Q: What does a thermal average over PBEsol's bands (fitted to HSE06's, with spin-orbit coupling) give for Li2MgSiTe4 (No. 121)?
A: The m*_cond (electrons, HSE06 bands) is 0.431 m₀.